Calculated properties

r2SCAN meta-GGA run on PuSiPO (Pmc21) finished: net spin moment = 0.00 μB per atom
r2SCAN+U run on MgMn4Si8O22 (P-1) finished: ΔH_f = -2.78 eV/atom
r2SCAN+rVV10 run on Na2HgAuBr6 (P1) finished: mean net atomic charge of Na from Bader analysis = 0.88 e, mean net atomic charge of Hg from Bader analysis = 0.71 e, mean net atomic charge of Au from Bader analysis = 0.47 e, mean net atomic charge of Br from Bader analysis = -0.49 e
r2SCAN+rVV10 run on InC (Pcc2) finished: ΔH_f = 0.02 eV/atom
HSE06 hybrid DFT run on ZrNH (F-43m) finished: unit-cell parameter a = 4.986 Å, ρ = 5.691 g/cm^3, mean nearest-neighbour distance = 2.159 Å
r2SCAN meta-GGA run on LaNi2GeN (Cmcm) finished: average Bader volume per La atom = 18.6 Å³, average Bader volume per Ni atom = 12.8 Å³, average Bader volume per Ge atom = 16.7 Å³, average Bader volume per N atom = 12.1 Å³
r2SCAN meta-GGA run on Ca3Al3TaSi2O14 (P321) finished: ΔH_f = -3.30 eV/atom
r2SCAN meta-GGA run on Sc4NiSb4 (P-43m) finished: mean E_vac for a set of vacancies = 2.20 eV
r2SCAN + spin-orbit coupling run on In2Se5 (C2/c) finished: spin-orbit-induced spin splitting in the valence band = 0.00 meV, k-linear spin-splitting coefficient of the valence band = 0.00 eV Å, conduction-band spin splitting = 0.00 meV, conduction-band spin-splitting constant α = 0.00 eV Å
r2SCAN+U run on U3O8 (Ama2) finished: K_0 = 155 GPa
r2SCAN meta-GGA run on Sr4Sn4O11 (Pm) finished: ΔH_f = -2.36 eV/atom
HSE06 hybrid DFT run on KZnHgGaSe4 (I-4) finished: calculated E_g = 1.14 eV